Computed values

Compound & Space group & Functional & Unit-cell volume [Å³] & Number of formula units Z \\
\hline
PdPtCaGe₂ & I4̄m2 & HSE & 189.0 & 2 \\